Cs₃YF₆ in I4/mmm | r2SCAN | m_e* (∥ ab): 0.48 m₀ | conduction-band effective mass along c: 0.65 m₀
GdTmAg₂Te₄ in Cmm2 | r²SCAN+rVV10 | conduction-band effective mass along c: 0.50 m₀ | m_e* along b: 0.55 m₀ | electron m* (∥ a): 2.1 m₀
CdHfO₃ in Pnma | r2SCAN | conduction-band effective mass along c: 0.32 m₀ | m_e* along b: 0.34 m₀ | electron m* (∥ a): 0.39 m₀
UTe₂Cl₂ in C2/m | r²SCAN+rVV10 | electron effective mass along [10−1]: 0.080 m₀ | electron effective mass at 2° from [101]: 2.5 m₀ | m_e* along b: 33 m₀
La4O4Se2S in Amm2 | r2SCAN | electron m* (∥ a): 0.14 m₀ | m_e* along b: 1.9 m₀ | conduction-band effective mass along c: 3.2 m₀
RbSn₂BrCl₄ in I4/mcm | r²SCAN+rVV10 | m_e* (∥ ab): 0.27 m₀
CdAu2F8 in P4/mcc | r2SCAN | m_e* (∥ ab): 2.5 m₀ | conduction-band effective mass along c: 0.96 m₀
Tb7RhI12 in R-3 | r²SCAN+rVV10 | m_e* (∥ ab): 4.1 m₀ | conduction-band effective mass along c: 1.4 m₀
Na₆PbO₅ in I4mm | r2SCAN | m_e* (∥ ab): 0.38 m₀ | conduction-band effective mass along c: 0.39 m₀
Ca₃USc₂As₆ in C2/m | r2SCAN | m_e* along b: 12 m₀ | electron effective mass at 3° from the a axis: 16 m₀ | electron effective mass m_e* at 3° from the (001) normal: 21 m₀
Mg₂Pd₃O₈ in C2/m | r2SCAN | electron effective mass at 14° from [101]: 0.89 m₀ | m_e* along b: 1.5 m₀ | electron effective mass at 21° from [10−1]: 1.7 m₀
Ag(C₂H₆N₂S)(CN) in P-1 | r²SCAN+rVV10 | electron effective mass at 12° from the b axis: 1.1 m₀ | electron effective mass m_e* at 20° from the (001) normal: 3.2 m₀ | effective mass of electrons at an angle of 11° to the normal of the (100) plane: 8.7 m₀
AgHg₂Br₅ in Cm | r²SCAN+rVV10 | electron mass 12° off the c-axis: 0.33 m₀ | effective mass of electrons at an angle of 12° to the normal of the (100) plane: 0.40 m₀ | m_e* along b: 0.45 m₀
Li3Nb7O19 in P63/m | r2SCAN | m_e* (∥ ab): 1.2 m₀ | conduction-band effective mass along c: 0.54 m₀
TiSnO₄ in Cmmm | r2SCAN | conduction-band effective mass along c: 0.68 m₀ | electron m* (∥ a): 0.81 m₀ | m_e* along b: 0.94 m₀
C8H6Br4 in P21/c | r²SCAN+rVV10 | m_e* along b: 1.6 m₀ | electron effective mass at 8° from [10−1]: 19 m₀ | electron effective mass at 10° from [101]: 28 m₀